Calculated properties

| crystal | symmetry | theory | result |
|---|---|---|---|
| CoPdGeSi | Pmm2, no. 25 | PBE | unit cell volume 54.82 Å³; number of formula units Z 1 |
| Al3Zn | Pm-3m | PBE | volume of the unit cell (4 atoms) 65.00 Å³; volume per atom 16.25 Å³ |
| CsCl-type CoFe | - | SCAN | unit cell volume (2 atoms) 22.46 Å³ |
| Ca2IrPtZn | Cm | PBEsol | volume of the unit cell 200.6 Å³; number of formula units Z 2; volume per atom 20.06 Å³ |
| Hg24Zn7RuSe32 | Fmm2 | r2SCAN+rVV10 | cell volume (256 atoms) 6958 Å³; volume per atom 27.18 Å³ |
| Bi₂Sc₂Se₃Te₃ | Cm, no. 8 | r2SCAN+D3(BJ) | volume of the conventional unit cell 601.5 Å³; number of formula units Z 2; volume per atom 30.07 Å³ |
| indium | I4/mmm, no. 139 | PET-OMat-S (machine-learned potential) | volume of the unit cell 55.02 Å³; number of atoms in the cell 2 |
| TiW₅ | C2/m, no. 12 | r²SCAN | cell volume V 189.9 Å³; number of atoms in the cell 12 |
| Si(NH₂)N | Pca2₁, no. 29 | r2SCAN+rVV10 | cell volume 176.6 Å³; number of formula units Z 4 |
| Sc₂AlIn₃N₆ | P1, no. 1 | SevenNet-0 (machine-learned potential) | unit cell volume (Z = 1) 174.5 Å³ |
| In3Ga3Al4P6As4 | Cm | PET-OMat-S (machine-learned potential) | cell volume 941.0 Å³; number of atoms in the cell 40 |
| Cd2Si2PSb3 | C2 | PBEsol0+SOC | volume of the unit cell 429.2 Å³; number of atoms in the cell 16 |
| ordered Sc₃Al₀.₅Ga₀.₅O | Fmmm, no. 69 | SevenNet-l3i5 (machine-learned potential) | cell volume (40 atoms) 688.7 Å³; volume per atom 17.22 Å³ |
| wurtzite aluminum nitride | P6₃mc, no. 186 | PW91 | cell volume (4 atoms) 42.81 Å³ |
| Mo₃Hg | Pm3̄n, no. 223 | r²SCAN | cell volume 131.2 Å³; number of atoms in the cell 8; volume per atom 16.40 Å³ |
| BaSrNiWO₆ | F4̄3m, no. 216 | r2SCAN+U | unit cell volume 511.6 Å³; number of formula units Z 4 |
| Y₂CrFe₃Co₂C₂ | Fmmm, no. 69 | PBEsol | volume of the conventional unit cell 473.5 Å³; number of atoms in the cell 40; volume per atom 11.84 Å³ |
| Sb₆Se₆Te₂S | Cm, no. 8 | rev-vdW-DF2 | unit cell volume (30 atoms) 845.8 Å³ |
| Nd₂CoO₄ | I4/mmm, no. 139 | HSE06 | conventional cell volume (Z = 2) 193.6 Å³ |
| Mg₂La | P6₃/mmc, no. 194 | PBEsol | conventional cell volume 159.6 Å³; number of formula units Z 2 |
| LuSbI₆ | C2, no. 5 | r2SCAN+rVV10 | conventional cell volume (16 atoms) 661.3 Å³ |
| TaTi3Si3Ge | Pmm2 | PBEsol | unit cell volume 118.8 Å³; number of atoms in the cell 8; volume per atom 14.84 Å³ |
| Ta₅V₃N₈ | Amm2, no. 38 | MACE-MPA-0 (machine-learned potential) | unit cell volume (Z = 2) 317.9 Å³ |
| YbRhB₄ | Pbam, no. 55 | r²SCAN | conventional cell volume (24 atoms) 238.6 Å³ |
| VMnFeSn | F-43m | r²SCAN | volume of the unit cell 210.8 Å³; number of atoms in the cell 16 |
| RbCmSiS₄ | Pnma, no. 62 | r2SCAN+rVV10 | unit cell volume (28 atoms) 714.0 Å³ |
| La₅Co₂Au₂ | P1̄, no. 2 | r²SCAN | unit-cell volume (Z = 2) 476.6 Å³; volume per atom 26.48 Å³ |
| Na3As-type Rb3As | P63/mmc | PBE | unit cell volume (Z = 2) 359.4 Å³ |
| Lu(OH)Cl₂ | C2/m, no. 12 | r2SCAN+D4 | volume of the conventional unit cell 386.4 Å³; number of atoms in the cell 20; volume per atom 19.32 Å³ |
| MgZr2Pt9 | P4/mmm | SevenNet-l3i5 (machine-learned potential) | unit cell volume (12 atoms) 196.4 Å³ |
| Ba2ScGeO6 | Fm-3m | r²SCAN | unit cell volume (Z = 4) 526.4 Å³; volume per atom 13.16 Å³ |
| rock-salt thulium arsenide | Fm3̄m, no. 225 | BEEF-vdW | unit cell volume (8 atoms) 190.7 Å³; volume per atom 23.84 Å³ |